Calculated properties

crystal  space group  theory  result
Co$_{9}$Mn$_{2}$Sc  R-3m, #166  r2SCAN  energy of formation -0.10 eV/atom
AsCeMnO$_{5}$  C2/c, #15  r2SCAN+U  mean electron mass 0.56 m_e
AsPt$_{2}$Te  P-6m2, #187  r2SCAN  electrons per atom (filled shells, Pt 5d) 8.9; band centre from the Fermi level (filled shells, Pt 5d) -3.65 eV; electrons per atom (filled shells, As 4s) 1.8; band centre from the Fermi level (filled shells, As 4s) -11.21 eV; electrons per atom (filled shells, As 4p) 3.3; band centre from the Fermi level (filled shells, As 4p) -4.24 eV
BPt$_{4}$  R-3m, #166  r2SCAN  mean Bader basin volume (Pt) 16.3 Å³; mean Bader basin volume (B) 5.6 Å³